At the SG4 level, KRbSr2Bi2 (P4mm) shows a unit cell volume of 275.9 Å³, a number of atoms in the cell of 6 and a volume per atom of 45.99 Å³.
According to PET-MAD-S 1.6 (machine-learned potential), Rb2ScAlF4Cl4 (I4/mmm) has a cell volume (24 atoms) of 506.9 Å³ and a volume per atom of 21.12 Å³.
According to PET-OMat-S (machine-learned potential), Na4Br3I (I-42m) has a unit cell volume of 617.8 Å³ and a number of formula units Z of 2.
According to DFT (r2SCAN), CaRu2P2 (I4/mmm) has a cell volume V of 161.5 Å³ and a number of formula units Z of 2.
At the r²SCAN+D3(BJ) level, AsCl3 (R-3) shows a conventional cell volume (hexagonal axes, 24 atoms) of 717.3 Å³.
At the r²SCAN+rVV10 level, Cs2LaPrS4 (P2/m) shows a unit cell volume (Z = 1) of 254.9 Å³.
According to DFT (r2SCAN), Ca4ZnSe5 (R-3m) has a volume of the conventional unit cell (hexagonal axes, 30 atoms) of 739.3 Å³ and a volume per atom of 24.64 Å³.
At the DFT-PBEsol level, NaLaS2 (R-3m) shows a unit cell volume (hexagonal axes) of 297.6 Å³ and a number of formula units Z of 3.
According to r²SCAN+rVV10, TiSe2S (P21/m) has a cell volume (8 atoms) of 164.6 Å³.
According to DFT-PBEsol, Sr4Se2BrCl3 (Cm) has a unit-cell volume of 604.9 Å³, a number of formula units Z of 2 and a volume per atom of 30.25 Å³.
At the BEEF-vdW level, Ti2PdPtGe2 (P-4m2) shows a volume of the conventional unit cell of 107.8 Å³ and a number of formula units Z of 1.
At the hybrid DFT (HSE06) level, Mg5Ag6Cd (C2/m) shows a unit-cell volume of 444.3 Å³ and a number of atoms in the cell of 24.
According to SCAN, alpha-MnSO4 has a unit cell volume of 286.6 Å³ and a number of atoms in the cell of 24.
According to DFT (r2SCAN), MnPd3Ga2 (P4/mmm) has a unit cell volume of 87.90 Å³ and a number of atoms in the cell of 6.
According to PBEsol+U, RuAsSe (P21/c) has a volume of the unit cell of 207.8 Å³ and a number of atoms in the cell of 12.
At the PET-OMAD-S+D3(BJ) (machine-learned potential) level, Al6P4SbAs (Cm) shows a conventional cell volume (Z = 2) of 515.5 Å³ and a volume per atom of 21.48 Å³.